Simulation summary

Ba<sub>3</sub>CaZn<sub>8</sub> in P3m1; DFT (r2SCAN); 5d-projected local density of states at the Fermi level per eV per barium atom: 0.85; 3d-projected local density of states at the Fermi level per eV per calcium atom: 0.56; 3d-projected local density of states at the Fermi level per eV per zinc atom: 0.007
LaMg<sub>3</sub>In<sub>2</sub> in Immm; DFT (r2SCAN); 5d-projected local density of states at the Fermi level per eV per lanthanum atom: 0.49; 4f-projected local density of states at the Fermi level per eV per lanthanum atom: 0.061; 5s-projected local density of states at the Fermi level per eV per indium atom: 0.020; 5p-projected local density of states at the Fermi level per eV per indium atom: 0.23
ScRh<sub>3</sub>O<sub>6</sub> in Cmmm; DFT (r2SCAN); 3d-projected local density of states at the Fermi level per eV per scandium atom: 0.023; 4d-projected local density of states at the Fermi level per eV per rhodium atom: 0.80; 2p-projected local density of states at the Fermi level per eV per oxygen atom: 0.17
Sc4Ni3Ga16 in P4/mmm; DFT (r2SCAN); 3d-projected local density of states at the Fermi level per eV per scandium atom: 0.43; 3d-projected local density of states at the Fermi level per eV per nickel atom: 0.32; 4s-projected local density of states at the Fermi level per eV per gallium atom: 0.062; 4p-projected local density of states at the Fermi level per eV per gallium atom: 0.13
Sr<sub>6</sub>Bi<sub>2</sub>AsSe in P2<sub>1</sub>/c; r²SCAN+rVV10; 4d-projected local density of states at the Fermi level per eV per strontium atom: 0.30; 6s-projected local density of states at the Fermi level per eV per bismuth atom: 0.012; 6p-projected local density of states at the Fermi level per eV per bismuth atom: 0.087; 4s-projected local density of states at the Fermi level per eV per arsenic atom: 0.007; 4p-projected local density of states at the Fermi level per eV per arsenic atom: 0.034; 4p-projected local density of states at the Fermi level per eV per selenium atom: 0.018
AgIn<sub>3</sub>Sn in Fmmm; DFT (r2SCAN); 4d-projected local density of states at the Fermi level per eV per silver atom: 0.060; 5s-projected local density of states at the Fermi level per eV per indium atom: 0.13; 5p-projected local density of states at the Fermi level per eV per indium atom: 0.33; 5s-projected local density of states at the Fermi level per eV per tin atom: 0.10; 5p-projected local density of states at the Fermi level per eV per tin atom: 0.38
Nb<sub>5</sub>Co in Cmmm; DFT (r2SCAN); 4d-projected local density of states at the Fermi level per eV per niobium atom: 0.83; 3d-projected local density of states at the Fermi level per eV per cobalt atom: 0.44
CaHfZrIr2 in I-4m2; DFT (r2SCAN); 3d-projected local density of states at the Fermi level per eV per calcium atom: 0.37; 5d-projected local density of states at the Fermi level per eV per hafnium atom: 0.91; 4d-projected local density of states at the Fermi level per eV per zirconium atom: 1.00; 5d-projected local density of states at the Fermi level per eV per iridium atom: 0.21
LaAtBr in Cmcm; r²SCAN+rVV10; 5d-projected local density of states at the Fermi level per eV per lanthanum atom: 0.84; 4f-projected local density of states at the Fermi level per eV per lanthanum atom: 0.092; 6p-projected local density of states at the Fermi level per eV per astatine atom: 0.017; 4p-projected local density of states at the Fermi level per eV per bromine atom: 0.029
CuMo<sub>6</sub>Te<sub>6</sub> in C2; r²SCAN+rVV10; 3d-projected local density of states at the Fermi level per eV per copper atom: 0.22; 4d-projected local density of states at the Fermi level per eV per molybdenum atom: 0.29; 5s-projected local density of states at the Fermi level per eV per tellurium atom: 0.004; 5p-projected local density of states at the Fermi level per eV per tellurium atom: 0.32
YWN<sub>2</sub> in Pnma; DFT (r2SCAN); 4d-projected local density of states at the Fermi level per eV per yttrium atom: 0.026; 5d-projected local density of states at the Fermi level per eV per tungsten atom: 0.13; 2p-projected local density of states at the Fermi level per eV per nitrogen atom: 0.030
Cu<sub>2</sub>SF in R-3m; DFT (r2SCAN); 3d-projected local density of states at the Fermi level per eV per copper atom: 0.70; 3p-projected local density of states at the Fermi level per eV per sulfur atom: 0.80; 2p-projected local density of states at the Fermi level per eV per fluorine atom: 0.18